[r2SCAN+rVV10] KPS3 in R3c, rhombohedral: magnetic moment = 0.00 μB/atom